compound, symmetry, functional, result
NaFeP2O7-II, -, r2SCAN+U, energy above hull 0.0 meV/atom; density 3.25 g/cm³
ScH2Cl, "R-3m, no. 166", r2SCAN+rVV10, electron mass (in the ab plane) 0.99 m_e; electron mass (along c) 1.8 m_e